Simulation summary

Task: estimate the r²SCAN result for SrRu2Ga2B (P4/mmm).
Answer: resistivity times mean free path along worst axis 18.9 ×10⁻¹⁶ Ω m²

Q: What does r²SCAN give for HfCuZn2 (F-43m)?
A: The interband ε2 (3 eV) is 13 and the interband ε2 (5 eV) is 11.

Q: What does r²SCAN+rVV10 give for Ru2Re(NH3)10Cl10 (C2/m)?
A: The electron density of states mass is 14 m_e, the effective density of conduction states at 300 K is 1.3e+21 per cm³, the distance to the next conduction band of its spin is 0.00 eV, the hole mass is 26 m_e, the hole density of states mass is 8.6 m_e and the effective density of valence states at 300 K is 6.3e+20 per cm³.

Task: estimate the r²SCAN result for In2TaNbO8 (P2) (-0.75% biaxial strain in the (010) plane).
Answer: lowest optical phonon at the zone centre (negative if imaginary) 115.5 cm⁻¹, mean electronic relative permittivity 4.649 and long-wavelength refractive index (mean over directions) 2.156

Q: What does r²SCAN give for Y4Au3Ge (Pmm2)?
A: The width of hyperbolic range is 0.00 eV and the mean interband ε2 from 800 to 2500 nm is 33.

Q: What does HSE06 give for a random alloy of La0.267Pb0.733Se (Fm-3m) (remark: The cell didn't keep the structure that is given, since its atoms moved up to 0.9 Å from their sites and it was strained by 5%, so its values are those of a distorted form)?
A: The calculated band gap is 0.23 eV.

Task: estimate the r²SCAN with HSE06 band edges result for O on F's site in rutile ZnF2 (P42/mnm) (in the growth that favours it most) (remark: further charges may be stable).
Answer: formation energy with Fermi level in mid gap 1.64 eV

Q: What does r²SCAN give for NaN3 (C2/m)?
A: The isochoric specific heat at 298 K is 1.09 J/(g K).

Task: estimate the r²SCAN result for Pd2AuZn3 (P4/mmm).
Answer: states at the Fermi level per eV per atom of its element (Pd 4d) 0.17, states at the Fermi level per eV per atom of its element (Au 5d) 0.075 and states at the Fermi level per eV per atom of its element (Zn 3d) 0.006

Q: What does r²SCAN+rVV10 give for Ba2IrAuN (P4/mmm)?
A: The interband ε2 (3 eV) is 6.2 and the interband ε2 (5 eV) is 6.1.

Task: estimate the r²SCAN result for YMnAl2 (Cmcm).
Answer: density 4.243 g/cm³, mean distance to the nearest neighbour 2.714 Å, lattice constant a 4.359 Å, lattice constant b 10.50 Å, lattice constant c 6.767 Å and mean distance from the Mn site to its 9 nearest neighbours 2.802 Å

Task: estimate the HSE06 result for KHfS3 (C2/c).
Answer: calculated band gap 2.63 eV